Simulation summary

[r2SCAN+rVV10] IrSbSe4 [C2/m, #12]: shear modulus = 26.5 GPa, Young's modulus = 64.9 GPa, Poisson ratio = 0.23, density = 7.30 g/cm³, bulk modulus B = 25.7 GPa, universal anisotropy index A^U = 5.3